| compound | space group | case | method | remark | result |
|---|---|---|---|---|---|
| aluminum diboride (AlB2) | P6/mmm | -1.2% uniaxial strain along [11-20] | HSE06 | - | lowest optical-branch frequency at the BZ center (negative for an imaginary mode) 298.8 cm^-1 |
| ClF3PdRb2 | Amm2 | on the lattice of K2PdF3Cl | r2SCAN+D3(BJ)-ATM | - | lowest optical-branch frequency at the BZ center (negative for an imaginary mode) 84.70 cm^-1; average ε∞ 2.706; isotropically averaged refractive index n(λ → ∞) 1.645 |
| Fm-3m Au(111)/P63mc CdSe(0001)A stack | - | - | r2SCAN+rVV10 | - | closest atomic contact across the interface 2.89 angstrom; interface dipole Δ 0.40 eV |
| Mg13Ir3 | R-3c | - | r2SCAN | - | imaginary part of the interband dielectric function at 0.5 eV 101; imaginary part of the interband dielectric function at 0.75 eV 52; imaginary part of the interband dielectric function at 1 eV 29; imaginary part of the interband dielectric function at 1.25 eV 19; imaginary part of the interband dielectric function at 1.5 eV 13; imaginary part of the interband dielectric function at 2 eV 15 |
| BaIn2KNb4O12 | R-3m | - | r2SCAN | - | transport spin polarisation Pt (negative for minority spin) 0.00 %; ħω_p (minimum over directions) 2.90 eV; plasma frequency maximized over polarization directions 2.90 eV; bulk resistivity times mean free path, ρ0λ 30.1 10⁻¹⁶ Ω m²; resistivity–mean free path product along the most favorable axis 30.0 10⁻¹⁶ Ω m²; resistivity–mean free path product along the least favorable axis 30.4 10⁻¹⁶ Ω m² |
| Cu3TaTeS3 | R3m | - | GW (G0W0@r2SCAN) | - | VBM quasiparticle weight Z 0.73; quasi-particle pole strength at the conduction band bottom 0.76 |
| HgAu2F8 | P4/mcc | - | r2SCAN | - | effective mass of holes in the a–b plane 3.1 m0; mh* along c 4.8 m0 |
| AuCo2HO4 | R-3m | - | r2SCAN+U | - | V/N 9.3 A^3/atom |
| CaAg2SiS4 | I222 | - | r2SCAN | signs depend on the cell's orientation | r63^el 0.28 pm/V; r41^el 0.29 pm/V; r52^el 0.24 pm/V |
| Ga5IrTi | P4/mmm | - | r2SCAN | - | elastic modulus c11 197 GPa; elastic modulus c12 61.9 GPa; elastic modulus c13 99.7 GPa; elastic modulus c33 196 GPa; elastic modulus c44 41.3 GPa; elastic modulus c66 25.3 GPa |
| In3LiP2Se2 | P-4m2 | - | r2SCAN | - | D_calc 4.564 g cm⁻³; average distance from each atom to its closest neighbor 2.549 angstrom; a-axis length 4.174 angstrom; c-axis length 11.93 angstrom; average Li-site bond length (4 nearest neighbors) 2.541 angstrom |
| As6GaIn5 | C222 | - | r2SCAN | - | D_calc 5.510 g cm⁻³; average distance from each atom to its closest neighbor 2.573 angstrom; a-axis length 6.035 angstrom; cell parameter along the b axis 18.09 angstrom; c-axis length 6.036 angstrom; average As-site bond length (4 nearest neighbors) 2.614 angstrom |
| Ir2La3Zn | Pnma | - | r2SCAN | - | La 5d PDOS at EF (states/eV/La atom) 0.96; La 4f PDOS at EF (states/eV/La atom) 0.094; Ir 5d PDOS at EF (states/eV/Ir atom) 0.27; Zn 3d PDOS at EF (states/eV/Zn atom) 0.012 |
| Bi4Pd5 | I4/m | - | r2SCAN | - | width of the energy range where the principal components of Re ε differ in sign 0.00 eV; interband ε2 averaged over 800–2500 nm 54 |
| AsB2Mo5 | I4/mcm | - | r2SCAN | - | density of states at the Fermi level 0.63 per eV per atom |
| H6LuNaRu | F-43m | +2.25% shear strain between [110] and [001] | PBEsol | - | lowest optical-branch frequency at the BZ center (negative for an imaginary mode) 137.9 cm^-1; average ε∞ 5.625; isotropically averaged refractive index n(λ → ∞) 2.372 |
| Al2Ca5Sb6 | Pbam | - | r2SCAN+rVV10 and r2SCAN | - | mean longitudinal optical phonon energy 25 meV |
| Ba2ErCu3O6 | P4/mmm | - | r2SCAN | - | Δa/a (%) per 1% ΔV/V 0.17; linear strain along c (%) per 1% increase in volume 0.66 |
| CuTiW | P4/nmm | - | EAM (force field) | - | bulk modulus 146 GPa |
| GaHgSbTe | R3m | - | r2SCAN+rVV10 | - | MFP below which phonons contribute 50% of κ_lat at 300 K (r²SCAN, BTE) 14.2 nm; proportion of heat-carrying phonon scattering due to four-phonon interactions in an r2SCAN BTE calculation at 300 K 30.3 % |
| In4Zn | I4/mmm | - | r2SCAN | - | bare Drude plasma energy 10.09 eV; unscreened plasma energy (minimum over polarisation directions) 9.70 eV; lowest plasmon energy ħω_pl 11.15 eV; plasmonic quality factor −ε1/ε2 at 633 nm 3.3; solar absorptance αs (opaque) 8 %; visible light transmittance of a 10 nm film 14 % |
| ordered Hf0.75Zr0.25O2 | P1 | N dopant on an O site (N_O), site 1a at 0.81 0.75 0.74 | HSE06 | - | trap level Et − Ev (+3/+2) 1.20 eV; trap depth Ec − Et (+3/+2) 4.58 eV |
| CdO6PuRh | P-31c | - | r2SCAN | - | unsigned on-site spin magnetic moment (Pu, w/ SOC) 1.20 Bohr magnetons |
| AsBaBiO5 | C2/m | - | r2SCAN | - | conduction-band effective mass at 4° from the a axis 0.29 m0; effective electron mass in the b direction 0.51 m0; me* (4° from c*) 6.4 m0 |
| ordered NiIn0.25Al0.75 | P4/mmm | - | HISS | - | theoretical E_gap 0.00 eV |
| Ba2NiSbO6 | Fm-3m | - | r2SCAN+SOC | - | theoretical E_gap 0.00 eV |
| C6Nb2Ta3V | C2/m | - | PBEsol | - | density of electronic states g(E) within roughly 0.4 eV on either side of the Fermi level 0.392 states/eV per atom |
| Ba4CaMo3O12 | Immm | - | r2SCAN+U | - | highest spin moment in any atom-centred sphere 1.00 Bohr magnetons |
| Sb5Sc6Te | C2/m | - | r2SCAN+rVV10 | - | bare Drude plasma energy 3.16 eV; lowest plasmon energy ħω_pl 15.90 eV; solar absorptance αs (opaque) 58 %; visible light transmittance of a 10 nm film 30 %; width of the energy range where the principal components of Re ε differ in sign 0.00 eV; interband ε2 averaged over 800–2500 nm 9.4 |
| C3Ca3Te | P-6m2 | - | HSE06 | - | theoretical minimum direct band gap 2.18 eV; theoretical band-gap energy (incl. SOC) 1.22 eV; theoretical minimum vertical band gap in the presence of SOC 1.97 eV |
| Bi4GeTe7 | P-3m1 | - | r2SCAN+rVV10 | - | distance between the nearest germanium and tellurium atoms 3.00 angstrom; distance between the nearest bismuth and tellurium atoms 3.05 angstrom |
| Li2NpGeSe4 | P2/m | - | r2SCAN shifted to the HSE06 gap | - | refractive index n (λ → ∞) 3.01; clamped-ion dielectric permittivity ε(∞) 9.04; RI at 589 nm 3.28; long-wavelength birefringence 0.374; optical birefringence at 589 nm 0.355; optical absorption edge at 1 μm⁻¹ (direct transitions only) 1.13 eV |